Calculated properties

TiF (R-3m), external pressure of 1.5 GPa
functional: PBEsol+DMFT
electronic heat capacity coefficient γ: 1.654 mJ/(mol K²)

Hf2ZrNi2Pd2P4 (Pm)
functional: r2SCAN
energy above hull: 46 meV/atom
cohesive energy: 5.54 eV/atom
states at Fermi level: 0.17 per eV per atom
unenhanced Sommerfeld coefficient: 4.4 mJ/(mol K²)
density: 8.74 g/cm³
formation energy with spin-orbit coupling: -1.036 eV/atom

SrMgZn2Ga (Imm2)
functional: r2SCAN
energy above hull: 35 meV/atom
cohesive energy: 2.15 eV/atom
states at Fermi level: 0.51 per eV per atom
unenhanced Sommerfeld coefficient: 6.00 mJ/(mol K²)
density: 4.74 g/cm³

Ca2RuZn6(0001) (P-3m1), 5.8 Å slab
functional: PBEsol+DMFT
electronic heat capacity coefficient γ: 14.985 mJ/(mol K²)

Cs2TlPdF6 (Fm-3m)
functional: r2SCAN
energy above hull: 29 meV/atom
cohesive energy: 3.55 eV/atom
states at Fermi level: 0.15 per eV per atom
unenhanced Sommerfeld coefficient: 3.6 mJ/(mol K²)
density: 5.82 g/cm³
formation energy with spin-orbit coupling: -2.248 eV/atom

Cs3PaNp2S6 (C2/m)
functional: r2SCAN+rVV10
energy above hull: 9 meV/atom
cohesive energy: 4.98 eV/atom
states at Fermi level: 0.46 per eV per atom
unenhanced Sommerfeld coefficient: 12.8 mJ/(mol K²)
density: 6.01 g/cm³
formation energy with spin-orbit coupling: -1.804 eV/atom

SrYGa2 (P4/mmm)
functional: r2SCAN
energy above hull: 101 meV/atom
cohesive energy: 3.43 eV/atom
states at Fermi level: 0.45 per eV per atom
unenhanced Sommerfeld coefficient: 4.28 mJ/(mol K²)
density: 5.09 g/cm³

Co3Ni (Imm2)
functional: r2SCAN
energy above hull: 28 meV/atom
cohesive energy: 4.70 eV/atom
states at Fermi level: 0.81 per eV per atom
unenhanced Sommerfeld coefficient: 7.64 mJ/(mol K²)
density: 9.20 g/cm³

ScPtGaAl (Cmc21)
functional: r2SCAN
energy above hull: 26 meV/atom
cohesive energy: 5.04 eV/atom
states at Fermi level: 0.34 per eV per atom
unenhanced Sommerfeld coefficient: 3.24 mJ/(mol K²)
density: 8.21 g/cm³
formation energy with spin-orbit coupling: -0.999 eV/atom

Ca2CrSbO6 (P2_1/c)
functional: r2SCAN+U
isochoric heat capacity (50 K): 18 J/(mol K)
isochoric heat capacity (100 K): 70 J/(mol K)
isochoric heat capacity (200 K): 150 J/(mol K)
isochoric heat capacity (298 K): 191 J/(mol K)
isochoric heat capacity (600 K): 231 J/(mol K)
isochoric heat capacity (1000 K): 243 J/(mol K)

Pd7Ge2Te (I4/mmm)
functional: r2SCAN
energy above hull: 51 meV/atom
cohesive energy: 4.26 eV/atom
states at Fermi level: 0.33 per eV per atom
unenhanced Sommerfeld coefficient: 7.8 mJ/(mol K²)
density: 10.22 g/cm³
formation energy with spin-orbit coupling: -0.384 eV/atom

CoNi5 (P-62m), -1% biaxial strain in the (0001) plane
functional: PBEsol+DMFT
electronic heat capacity coefficient γ: 136.68 mJ/(mol K²)

Pd3AgAu4 (I4/mmm)
functional: r2SCAN
energy above hull: 4 meV/atom
cohesive energy: 3.73 eV/atom
states at Fermi level: 0.34 per eV per atom
unenhanced Sommerfeld coefficient: 6.32 mJ/(mol K²)
density: 15.35 g/cm³
formation energy with spin-orbit coupling: -0.124 eV/atom

Sc4FeRh (C2/c)
functional: r2SCAN
energy above hull: 107 meV/atom
cohesive energy: 4.68 eV/atom
states at Fermi level: 0.80 per eV per atom
unenhanced Sommerfeld coefficient: 11.34 mJ/(mol K²)
density: 4.70 g/cm³

La2ScTaO7 (Imma)
functional: r2SCAN
vibrational entropy (50 K): 21 J/(mol K)
vibrational entropy (100 K): 67 J/(mol K)
vibrational entropy (200 K): 164 J/(mol K)
vibrational entropy (298 K): 244 J/(mol K)
vibrational entropy (600 K): 414 J/(mol K)
vibrational entropy (1000 K): 548 J/(mol K)

Zr2AgC (Cmcm)
functional: r2SCAN
energy above hull: 2 meV/atom
cohesive energy: 6.05 eV/atom
states at Fermi level: 0.66 per eV per atom
unenhanced Sommerfeld coefficient: 6.20 mJ/(mol K²)
density: 7.44 g/cm³

CoAgTe4 (P2/m), external pressure of 0.5 GPa
functional: PBEsol+DMFT
electronic heat capacity coefficient γ: 6.918 mJ/(mol K²)

K5Bi2F12 (C2/m)
functional: r2SCAN
energy above hull: 74 meV/atom
cohesive energy: 3.73 eV/atom
states at Fermi level: 0.21 per eV per atom
unenhanced Sommerfeld coefficient: 9.5 mJ/(mol K²)
density: 4.09 g/cm³
formation energy with spin-orbit coupling: -2.644 eV/atom

ZrNbB3 (Cmcm)
functional: r2SCAN
energy above hull: 25 meV/atom
cohesive energy: 7.09 eV/atom
states at Fermi level: 0.15 per eV per atom
unenhanced Sommerfeld coefficient: 1.80 mJ/(mol K²)
density: 6.70 g/cm³

BaRh2Zn (Pmmn)
functional: r2SCAN
energy above hull: 50 meV/atom
cohesive energy: 3.90 eV/atom
states at Fermi level: 0.83 per eV per atom
unenhanced Sommerfeld coefficient: 7.80 mJ/(mol K²)
density: 7.15 g/cm³

TiNb2Zn (P4mm)
functional: r2SCAN
energy above hull: 59 meV/atom
cohesive energy: 4.83 eV/atom
states at Fermi level: 0.83 per eV per atom
unenhanced Sommerfeld coefficient: 7.84 mJ/(mol K²)
density: 7.41 g/cm³

HfZrNi2Pd2In2 (P-4m2)
functional: r2SCAN
energy above hull: 54 meV/atom
cohesive energy: 4.85 eV/atom
states at Fermi level: 0.67 per eV per atom
unenhanced Sommerfeld coefficient: 12.56 mJ/(mol K²)
density: 10.4 g/cm³
formation energy with spin-orbit coupling: -0.559 eV/atom

Ag7Ga2Al2 (Imm2)
functional: r2SCAN
energy above hull: 57 meV/atom
cohesive energy: 2.99 eV/atom
states at Fermi level: 0.25 per eV per atom
unenhanced Sommerfeld coefficient: 6.5 mJ/(mol K²)
density: 8.41 g/cm³

Sc2Zn16Si (R3m)
functional: r2SCAN
energy above hull: 35 meV/atom
cohesive energy: 2.09 eV/atom
states at Fermi level: 0.24 per eV per atom
unenhanced Sommerfeld coefficient: 11.0 mJ/(mol K²)
density: 6.80 g/cm³